PET-OMAD-S (machine-learned potential) gives TiTaNbRh [F-43m] a volume of the unit cell of 253.6 Å³, a number of atoms in the cell of 16 and a volume per atom of 15.85 Å³.
r2SCAN predicts that enstatite (MgSiO3) has a volume of the unit cell of 831.2 Å³ and a number of formula units Z of 16.
PET-OMat-S (machine-learned potential) gives Nb2NiCo3 [P63/mmc] a volume of the unit cell (12 atoms) of 153.3 Å³.
r2SCAN gives V3Fe [Pm-3n] a volume of the unit cell of 98.57 Å³ and a number of atoms in the cell of 8.